Task: estimate the RPA on RPBE's orbitals, for r2SCAN's lowest face result for ThCu4Zn2 [I4/mmm].
Answer: RPA surface energy 1.63 J m⁻²